r²SCAN+U run on CsFeO3 in P6_3/mmc finished: unit cell volume (10 atoms) = 170.0 Å³
PBEsol run on Li2SrTaNbO7 in I4mm finished: conventional cell volume (24 atoms) = 281.7 Å³
r²SCAN+D3(BJ)-ATM run on S2SnSr in P2_1/c finished: cell volume = 417.5 Å³, number of atoms in the cell = 16
r2SCAN run on Bi15Ni27S16 in P1 finished: volume of the conventional unit cell = 1026 Å³, number of formula units Z = 1